DFT-r2SCAN run on Sc2CBi in P63/mmc finished: shear modulus = 54 GPa, Young's modulus = 137 GPa
PET-OMAD-S+D3(BJ) (machine-learned potential) run on LuScTe2BrCl in Pmm2, -1.5% biaxial strain in the (001) plane finished: volume = 28 Å³ per atom